At the r²SCAN level, tetragonal FeNiPt2 (space group I4/mmm) shows a ΔEf of -0.29 eV/atom. At the r2SCAN+rVV10 level, orthorhombic ZnZr2N2Cl4 (space group Pmm2) shows a density ρ of 3.66 g/cm^3, a decomposition energy ΔEd (compound minus competing phases) of 57 meV/atom and an atomization energy per atom of 5.04 eV/atom. At the r2SCAN+U level, monoclinic PbV3O6(PO4) (space group P2_1/c) shows a density ρ of 4.62 g/cm^3 and a decomposition energy ΔEd (compound minus competing phases) of 14 meV/atom. At the r²SCAN level, Na2TeO4 (space group Cmmm) shows a density ρ of 3.90 g/cm^3, a decomposition energy ΔEd (compound minus competing phases) of 47 meV/atom and an atomization energy per atom of 3.77 eV/atom. In the lab, Na2TeO4 (orthorhombic, Pbcn) shows a density of 4.28 g/cm³ (measured density). According to r2SCAN, of the electrons alone, at long wavelengths, langasite-type Ba3Ga2Ge4O14 has a n of 1.847 and an optical birefringence of 0.004. At the PBEsol+D3(BJ) level, perovskite KMgF3 (space group Pm-3m) (at 3 GPa) shows an average electron effective mass of 0.51 m0. According to PBEsol+D3(BJ)-ATM+SOC, a freestanding sheet of 3R-WS2 (4-layer) has a cleaving energy of 0.75 J/m². At the GGA-PBE level, cubic As (space group Pm-3m) shows a decomposition energy ΔEd (compound minus competing phases) of 117 meV/atom. At the GGA-PBEsol level, cubic TbMgNiH4 (space group P2_13) (compare: mixture) (remark: 4f levels left out) shows a V0 (PBEsol) of 10.22 Å³ per atom and an E_f (PBEsol) of -0.425 eV/atom. At the DFT-LDA level, a Ga substitutional on In in InP (1 in every 16 substituted) (remark: doubtful) shows an energy of substitution of -0.27 eV. At the r2SCAN+rVV10 level, trigonal KLiHgS2 (space group P3m1) shows a ΔEf of -1.01 eV/atom. At the GGA-PBE level, tetragonal CsAg (space group P4_2/nnm) shows a density ρ of 3.15 g/cm^3, a decomposition energy ΔEd (compound minus competing phases) of 184 meV/atom, an atomization energy per atom of 1.44 eV/atom and a N(EF) of 0.09 per eV per atom. At the DFT-LDA level, ZrO2 (space group P42/nmc) (+3% uniaxial strain along [110], other dimensions held) shows an average electron effective mass of 0.71 m0. According to GGA-PBE, tetragonal HfSi2N4 (space group I-4) has a volume of 12.1 Å³ per atom. At the r2SCAN+rVV10 level, InSeCl (space group R3m) shows a density ρ of 4.77 g/cm^3 and an atomization energy per atom of 3.22 eV/atom. Experimentally, InSeCl (CdCl2 type, R-3m) has a density of 4.52 g/cm³ (experimental density, not X-ray). According to r²SCAN, LiIrTe4 (space group P21/c) has a K0 of 56 GPa. According to r²SCAN, rhombohedral InSnTe2 (space group R-3m) has a total magnetic moment per atom of 0.00 μB per atom. At the HSE level, tetragonal BeP2O4F4 (space group I-4) shows a theoretical lowest direct bandgap of 8.31 eV. At the r2SCAN+D4 level, monoclinic AlH2Cl (space group C2/m) shows a magnitude of the lattice energy of 37.5 kJ/mol. According to HSE06 with spin-orbit coupling, PbHgS2 (space group P3m1) has a proportion of conduction band edge spin polarization along one axis, HSE06 hybrid functional of 50 %, a HSE06 spin-splitting energy ΔE at the CBM of 4 meV, a HSE06 band gap including spin-orbit coupling of 1.16 eV, a valence-band-edge spin splitting calculated with HSE06 of 58 meV, a Rashba parameter at the conduction band minimum (HSE06) of 0.34 eV Å and an overall single-axis fraction of the CBM spin texture (HSE06) of 50 %. At the r2SCAN+rVV10 level, Li2Al2TeO7 (space group R32) shows a total magnetic moment per atom of 0.00 μB per atom. According to DFT-LDA, rhombohedral Ba2PI (space group R-3m) has a volume of 37.7 Å³ per atom. At the GGA-PBEsol level, hexagonal Sc2CSb (space group P6_3/mmc) shows an average linear CTE at 300 K from full quasi-harmonic PBEsol calculations of 16.2 10⁻⁶/K and an absolute ratio of negative- to positive-Grüneisen mode contributions to thermal expansion at 300 K (PBEsol) of 0.0 %. At the r²SCAN level, orthorhombic RbNa3Mg4F12 (space group Pmn2_1) shows a total magnetic moment per atom of 0.00 μB per atom.